Simulation summary

Calculations on MnNiSi in P21/m with r²SCAN yield an E_above_hull of 0.0 meV atom⁻¹, an E_coh of 4.71 eV atom⁻¹, a total density of states (TDOS) at E_F of 0.25 per eV per atom, a Sommerfeld constant without mass enhancement of 1.80 mJ/(mol K²) and a crystal density of 6.51 g/cm3. With r²SCAN, we obtain for Sn2ZnLa2 in C2/m an E_above_hull of 55 meV atom⁻¹, an E_coh of 3.95 eV atom⁻¹, a total density of states (TDOS) at E_F of 0.19 per eV per atom, a Sommerfeld constant without mass enhancement of 2.25 mJ/(mol K²), a crystal density of 6.75 g/cm3 and a formation energy with SOC of -0.777 eV atom⁻¹. With r2SCAN+rVV10, we obtain for NiY4Te3 in Cmmm an E_above_hull of 69 meV atom⁻¹, an E_coh of 4.97 eV atom⁻¹, a total density of states (TDOS) at E_F of 0.47 per eV per atom, a Sommerfeld constant without mass enhancement of 8.88 mJ/(mol K²), a crystal density of 5.98 g/cm3 and a formation energy with SOC of -1.241 eV atom⁻¹. Calculations on Y3MgCu4 in R-3m with r²SCAN yield an E_above_hull of 52 meV atom⁻¹, an E_coh of 3.89 eV atom⁻¹, a total density of states (TDOS) at E_F of 0.61 per eV per atom, a Sommerfeld constant without mass enhancement of 11.52 mJ/(mol K²) and a crystal density of 5.79 g/cm3. With r2SCAN+rVV10, we obtain for Ba2Sb3 in Immm an E_above_hull of 39 meV atom⁻¹, an E_coh of 3.59 eV atom⁻¹, a total density of states (TDOS) at E_F of 0.41 per eV per atom, a Sommerfeld constant without mass enhancement of 4.85 mJ/(mol K²), a crystal density of 5.95 g/cm3 and a formation energy with SOC of -1.021 eV atom⁻¹. With r²SCAN, we obtain for ZnIr2 in Cm an E_above_hull of 38 meV atom⁻¹, an E_coh of 5.36 eV atom⁻¹, a total density of states (TDOS) at E_F of 0.67 per eV per atom, a Sommerfeld constant without mass enhancement of 4.74 mJ/(mol K²), a crystal density of 17.8 g/cm3 and a formation energy with SOC of -0.125 eV atom⁻¹. Calculations on Y5Br8 in C2/m with r2SCAN+rVV10 yield an E_above_hull of 54 meV atom⁻¹, an E_coh of 4.33 eV atom⁻¹, a total density of states (TDOS) at E_F of 0.26 per eV per atom, a Sommerfeld constant without mass enhancement of 8.1 mJ/(mol K²) and a crystal density of 4.41 g/cm3. With r²SCAN, we obtain for TaHfC in P3m1 an E_above_hull of 78 meV atom⁻¹, an E_coh of 7.99 eV atom⁻¹, a total density of states (TDOS) at E_F of 0.77 per eV per atom, a Sommerfeld constant without mass enhancement of 5.46 mJ/(mol K²), a crystal density of 13.79 g/cm3 and a formation energy with SOC of -0.684 eV atom⁻¹.